double perovskite Ba2MgMoO6, Al replacing Mg, at the allowed chemical potentials that minimize its formation energy by r2SCAN with HSE06 band edges (remark: further charges may be stable) -> formation energy with Fermi level at valence band top (charge +1) -2.53 eV
ZnNiGe2O6 (P21/c) by r2SCAN+U shifted to the HSE06 gap -> refractive index at 589 nm (at 33° from c) 1.87, refractive index at 589 nm (along b) 1.89, refractive index at 589 nm (at 20° from a) 1.90
Rb4LiNp3S8 (R-3m) by r2SCAN+rVV10 -> site moments (Np) 3.20 μB
wollastonite (CaSiO3) (P-1) by a fit to the RPA's screening (on r2SCAN's bands) -> inverse range of the screening 1.41 Å⁻¹
CdSnAs2 (P-4m2), +2.4% biaxial strain in the (001) plane by r²SCAN -> energy relative to the unstrained cell 6.697 meV/atom, mean in-plane stress, positive in tension 1.584 GPa
zinc-blende GaAs (F-43m), Mg replacing Ga complexed with Zn replacing Ga by HSE06 (remark: Mg_Ga–Zn_Ga(-1) may not be converged) -> transition level above valence band (-1/-2) 0.28 eV, transition level below conduction band (-1/-2) 1.07 eV
LaIrIn4 (Cmcm) by r²SCAN -> elastic constant (C11) 134 GPa, elastic constant (C12) 40.8 GPa, elastic constant (C13) 76.1 GPa, elastic constant (C22) 141 GPa, elastic constant (C23) 56.3 GPa, elastic constant (C33) 98.1 GPa
VMnIn2 (F-43m) by HISS -> volume 21.2 Å³/atom